{"compound": "Mn3Ge", "space_group": "Pm-3m", "system": "-1.5% uniaxial strain along [001]", "method": "WC", "μ_orb of the most magnetic element [μ_B]": 0.025, "elastic strain energy [meV atom⁻¹]": 0.549, "uniaxial stress (+ tensile, − compressive) [GPa]": -1.056}
{"compound": "CaMnIrGe2", "space_group": "I-4m2", "method": "LDA", "μ_orb of the most magnetic element [μ_B]": 0.086, "Poisson's ratio (Hill)": 0.294, "speed of sound (longitudinal, polycrystalline) [km/s]": 4.880, "shear sound speed (polycrystalline) [km/s]": 2.638, "Debye temperature from elastic constants [K]": 342.9}
{"compound": "Ni9Rh2Cr", "space_group": "P4/mmm, no. 123", "method": "r²SCAN", "remark": "doubtful", "μ_orb of the most magnetic element [μ_B]": -0.002}